Calculated properties

1. Ba2LaFe3O9 (P-3m1): r²SCAN+U distance to the next valence band of its spin 0.00 eV
2. ordered KSe0.75S0.25 (P3m1, #156): GGA-PBEsol electron effective mass 0.48 electron masses
3. LaCeSe2F2 (P4mm, #99): r²SCAN magnetic moment 0.2 μB per atom
4. ZnSc2InN (P4/mmm, #123): r²SCAN density of states within about 0.2 eV of the Fermi level 0.307 states/eV per atom, Drude plasma energy (in the basal plane) 3.101 eV, resistivity times mean free path, ρλ (mean over directions) 28.21 10⁻¹⁶ Ω m², resistivity times mean free path, ρλ (in the basal plane) 26.11 10⁻¹⁶ Ω m²
5. La2Pd2O3N (Fmmm, #69), keeping the La2Ni2O3N lattice: r²SCAN density of states within about 0.2 eV of the Fermi level 0.183 states/eV per atom
6. Sr2Rh (Fm-3m), (100) surface, ending in half a plane of Rh over 2 Sr: r²SCAN outer atoms move out from slab middle (Rh) -0.71 Å
7. LiO2 (Pbca), (001) surface, 3.7 Å film: vdW-DF3-opt1 surface electron affinity 5.5 eV
8. Ga3Al2Bi2Sb3 (C2, #5): GGA-PBEsol volume 30 Å³ per atom
9. Ti2C (Pnma, #62): r²SCAN elastic constant (C44) 96.6 GPa, elastic constant (C55) 80.0 GPa, elastic constant (C66) 111 GPa
10. Mg3BN3 (P63/mmc): r²SCAN electron Frohlich coupling 1.26, electron polaron binding 83 meV, electron polaron mass 0.44 m_e, mean longitudinal polar phonon 65 meV
11. Y8Te3 (C2/m, #12): r²SCAN shortest distance from Y to its first shell of neighbours 3.113 Å, longest distance from Y to its first shell of neighbours 4.180 Å
12. BaAg6Ga2 (P4/mmm): r²SCAN states at the Fermi level per eV per atom of its element (Ba 5d) 0.62, states at the Fermi level per eV per atom of its element (Ag 4d) 0.046, states at the Fermi level per eV per atom of its element (Ga 4s) 0.061, states at the Fermi level per eV per atom of its element (Ga 4p) 0.67